the Mg3Ni2Mn3O8(011) surface (C222) was studied in r2SCAN+U, where its surface formation energy equals 0.94 J/m2.
Within PBEsol, the AgCu3Al3(11-20) surface (R3m) (4.1 Å film) (remark: doubtful: the cells may differ in a second way, such as a distortion that only some of them made, so their differences needn't come from the stated change) is found to have a surface formation energy of 1.30 J/m2.
Within r2SCAN+rVV10, the Cs3TaSb8(100) surface (C2) is found to have a surface formation energy of 0.17 J/m2.
Within r2SCAN+rVV10, the ZnIn2SnAs4(101) surface (I-42m) (outermost layer half a layer of Zn, subsurface As) is found to have a surface formation energy of 0.89 J/m2.